Computed values

Sr2SnTiO6 [Amm2] by DFT-PBEsol => conventional cell volume (Z = 2) 260.8 Å³
Ge2BiSbTe5 [Cm] by DFT-PBE => cell volume V 591.3 Å³, number of atoms in the cell 18, volume per atom 32.85 Å³
Ta3IrGa5 [P-62m] by r²SCAN+SOC => conventional cell volume 141.6 Å³, number of formula units Z 1
MoO2 [R3m] by r²SCAN+rVV10 => unit cell volume (hexagonal axes) 100.4 Å³, number of atoms in the cell 9
ScRuGa [Imma] by DFT-HSE06 => conventional cell volume (12 atoms) 196.3 Å³
BiSbO4 [I41/a] by r²SCAN+D3(BJ) => unit cell volume (24 atoms) 323.4 Å³
LiGaSe2 [R3m] by DFT-PBE => cell volume (hexagonal axes, 12 atoms) 290.2 Å³
Sr3Y2PuN6 [C2/m] by DFT-r2SCAN => unit cell volume 385.2 Å³, number of formula units Z 2